Computed values

1. Hf2ZrRu3 in P-3m1, No. 164: r2SCAN meta-GGA states at Fermi level with spin-orbit coupling 0.17 per eV per atom, cohesive energy with spin-orbit coupling 6.81 eV/atom
2. CdZn3Te4 in P-4m2, -0.8% biaxial strain in the (001) plane: DFT (PBEsol) lowest optical phonon at the zone centre (negative if imaginary) 36.08 cm⁻¹
3. Na2CoAuO4 in Amm2, No. 38: r2SCAN+U shifted to the HSE06 gap refractive index at long wavelengths 1.99, electronic permittivity 3.97, refractive index at 589 nm 2.07, birefringence at long wavelengths 0.573, birefringence at 589 nm 0.658, Abbe number 18
4. LiBiO3 in Pccn, start: r²SCAN: GW (G₀W₀@r2SCAN) computed band gap 1.70 eV; vs observed: optical gap = 1.8 eV (diffuse reflectance)
5. La2PdSn6 in Amm2, No. 38: r2SCAN meta-GGA plasma frequency 3.38 eV, rms Fermi velocity 6.60 ×10⁵ m/s, resistivity times mean free path 30.7 ×10⁻¹⁶ Ω m², lowest plasma frequency 1.74 eV, highest plasma frequency 4.06 eV, resistivity times mean free path along best axis 21.8 ×10⁻¹⁶ Ω m²
6. Y2Zr3Ru2 in C2/c: r2SCAN meta-GGA bulk modulus 88 GPa
7. SrRhGa2 in Cmcm: r2SCAN meta-GGA width of hyperbolic range 0.00 eV, mean interband ε2 from 800 to 2500 nm 32
8. LiAgSn2Si3As6 in I222, No. 23: r2SCAN+rVV10 net moment 0.00 μB/atom
9. Ag2AlBr5 in C2/c, No. 15: r2SCAN+rVV10 computed band gap 2.07 eV
10. K3Ho3NpS8 in R-3m, No. 166: HSE06 hybrid DFT (remark: 4f levels left out) computed band gap 2.98 eV
11. MnFeAs in P-62m: r2SCAN meta-GGA mean Bader basin volume (Mn) 11.7 Å³, mean Bader basin volume (Fe) 11.9 Å³, mean Bader basin volume (As) 18.9 Å³
12. VNi2Ag in P4/mmm, No. 123: vdW-DF2 lowest optical phonon at the zone centre (negative if imaginary) 77.49 cm⁻¹
13. FeCo4Ga5 in P4/mmm, No. 123: DFT (PBEsol) volume 11.5 Å³/atom
14. HfZrAu2 in P4mm, No. 99: DFT-LDA density of states within about 0.4 eV of the Fermi level 0.505 states/eV per atom
15. CaCoP2O7 in P-1, No. 2, absolute temperature 300 K: r2SCAN+U median free path (heat carriers) 4.7 nm, median speed (heat carriers) 2.8 km/s, median lifetime (heat carriers) 1.6 ps
16. CuP15 in P-1, No. 2: r2SCAN+rVV10 field gradient Vzz (Cu) -2.08 ×10²¹ V/m², field gradient's asymmetry (Cu) 0.18, quadrupole coupling size (Cu) 11.1 MHz, highest NQR line (Cu) 5.56 MHz
17. Cu2ZnGeTe3S in Cm, Te vacancy, site 2a at 0.61 0 0.2, in the growth that favours it most: r2SCAN+rVV10 with HSE06 band edges (remark: further charges may be stable) formation energy with Fermi level at valence band top (charge 0) 1.65 eV
18. LaTaO4 in Cmc21, La vacancy, in the growth that favours it most: r2SCAN with HSE06 band edges (remark: further charges may be stable; The perfect crystal gains by a distortion that a defect or a carrier set off in the larger supercell, so it is probably unstable at 0 K, and these numbers are for the undistorted form) formation energy with Fermi level in mid gap 1.95 eV
19. MnSbO4 in Pbcn, No. 60: r2SCAN+U mean Bader charge (Mn) 1.90 e, mean Bader charge (Sb) 3.10 e, mean Bader charge (O) -1.25 e
20. ZrCoBC (112) in P4/nmm, No. 129: r2SCAN meta-GGA surface energy 2.47 J/m2
21. KNaMgH4 in Cmcm, No. 63: r2SCAN meta-GGA field gradient Vzz (K) -0.44 ×10²¹ V/m², field gradient's asymmetry (K) 0.62, quadrupole coupling size (K) 0.648 MHz, highest NQR line (K) 0.344 MHz, field gradient Vzz (Na) -0.22 ×10²¹ V/m², field gradient's asymmetry (Na) 0.08
22. Mn2Fe4Ga2C in P4/mmm, No. 123: r2SCAN meta-GGA log moment slope with log volume 0.89, hydrostatic bulk modulus 130 GPa
23. Na2TaPN4 in I-4, No. 82: r2SCAN meta-GGA field gradient Vzz (Ta) -3.32 ×10²¹ V/m², field gradient's asymmetry (Ta) 0.00, quadrupole coupling size (Ta) 254 MHz, highest NQR line (Ta) 54.5 MHz, field gradient Vzz (P) 0.00 ×10²¹ V/m², field gradient Vzz (N) 3.00 ×10²¹ V/m²
24. InSb2O4Br in P4/mmm, No. 123: HSE06 hybrid DFT volume 15.7 Å³/atom